DFT-r2SCAN predicts that Pb2Hg4O(NO3)6 (space group Fd-3m) has a rms displacement along one axis at 298 K (Pb) of 0.151 Å, a rms displacement along one axis at 298 K (Hg) of 0.172 Å, a rms displacement along one axis at 298 K (N) of 0.151 Å and a rms displacement along one axis at 298 K (O) of 0.178 Å.
DFT-PBEsol predicts that KLa2Te3 (space group P63/mmc) has a calculated band gap of 0.00 eV.
DFT-r2SCAN predicts that BaAgAl2Sn (space group I4mm) has a states at the Fermi level of 0.29 per eV per atom.
r²SCAN shifted to the HSE06 gap predicts that Na4CuPt3O8 (space group C2/m) has a calculated onset above band gap of 0.10 eV, an onset of direct absorption at 10 per μm of 2.93 eV, a direct absorption at 589 nm of 0.00 per μm and an efficiency of an ideal solar cell 0.5 μm thick by direct absorption of 7.5 %.
DFT-r2SCAN gives NaCu(SO4)2 (space group C2/m) a calculated band gap of 0.69 eV.
DFT-r2SCAN gives Ag3PbF7 (space group Cm) a field gradient Vzz (Pb) of 1.58 ×10²¹ V/m² and a field gradient's asymmetry (Pb) of 0.62.
DFT-r2SCAN predicts that clinoenstatite (MgSiO3) (space group P21/c) has a specific heat at 300 K of 0.810 J/(g K).
r²SCAN with HSE06 band edges gives P incorporated on the Ge sublattice in zinc-blende GeSi (remark: further charges may be stable) a unpaired electrons (charge +1) of 0.00 and a unpaired electrons (charge 0) of 1.
r²SCAN+U+rVV10 gives SrAgFe2Cl8 (space group C2/m) a volume of 27.1 Å³/atom.
DFT-r2SCAN predicts that CsCu3O2 (space group P-3m1) (at 300 K) has a median speed (heat carriers along the worst direction) of 0.96 km/s and a median lifetime (heat carriers along the worst direction) of 6.7 ps.
DFT-r2SCAN predicts that FeAsS (space group Pmn21) has a resistivity times mean free path along worst axis of 204 ×10⁻¹⁶ Ω m².
DFT-r2SCAN predicts that chalcopyrite MgGeAs2 (at 300 K) has a median free path (heat carriers) of 170 nm, a median speed (heat carriers) of 2.5 km/s and a median lifetime (heat carriers) of 65 ps.
DFT-r2SCAN gives Cd incorporated on the Ca sublattice in Ca2Rh3CuSb4 (space group C222) (1 in 6) a density of states within about 0.4 eV of the Fermi level of 0.504 states/eV per atom.
DFT-r2SCAN gives beta-cristobalite SiO2 (space group I-42d) (+4.5% shear strain between [110] and [001]) a lowest optical phonon at the zone centre (negative if imaginary) of 124.1 cm⁻¹.
r²SCAN with HSE06's shift gives amorphous Si68Ca25Zn7 oxide (remark: a learned potential made the glass) a calculated Tauc gap of 5.87 eV and a refractive index at 633 nm of 1.565.
r²SCAN+U predicts that VO (space group Pmmn) has a bulk over shear modulus of 1.71, a longitudinal sound speed of 7.59 km/s, a transverse sound speed of 4.35 km/s, a mean sound speed of 4.83 km/s, a Debye temperature of 667 K and a minimum lattice thermal conductivity of 2.0 W/(m K). As measured, VO (Fm-3m) has a Debye temperature of 614 K.
DFT-r2SCAN predicts that Ba2Au4Ga3Sb (space group P-4m2) has a field gradient Vzz (Ba) of -2.26 ×10²¹ V/m², a field gradient's asymmetry (Ba) of 0.83, a quadrupole coupling size (Ba) of 12.9 MHz, a highest NQR line (Ba) of 7.17 MHz, a field gradient Vzz (Sb) of -13.5 ×10²¹ V/m² and a field gradient's asymmetry (Sb) of 0.00.
WC gives ZnPd2In (space group Fm-3m) a bulk modulus of 154 GPa.
DFT-r2SCAN gives Ba3NbF10 (space group Cmcm) an elastic constant (C44) of 30.7 GPa, an elastic constant (C55) of 29.6 GPa and an elastic constant (C66) of 30.2 GPa.
r²SCAN+rVV10 gives RbPbPS4 (space group Pnma) (remark: has imaginary modes; without LO-TO splitting) a top optical phonon of 570 cm-1.
DFT-HSE06 predicts that the (100) surface of Pd2PtSn2 (space group Cmc21) (4.3 Å film) has a density of states within about 0.2 eV of the Fermi level of 0.435 states/eV per atom.
DFT-r2SCAN predicts that Ti2Co3Al (space group Cmmm) (remark: metallic, and in good metals electrons carry most of the heat) has a bulk over shear modulus of 1.60, a longitudinal sound speed of 6.95 km/s, a transverse sound speed of 4.06 km/s, a mean sound speed of 4.50 km/s, a Debye temperature of 575 K and a minimum lattice thermal conductivity of 1.5 W/(m K).
DFT-r2SCAN predicts that Sc3NiZn2 (space group P-3m1) (at 9 GPa) has a density of states within about 0.2 eV of the Fermi level of 0.608 states/eV per atom.
DFT-r2SCAN predicts that Ba2Mg2As2O (space group C2/m) has an electronic permittivity of 7.05, an ionic permittivity of 14.7, a refractive index of 2.65, a birefringence of 0.103, a reflectance below the gap of 0.205 and an electronic polarisability of 27.0 Å³ per formula unit.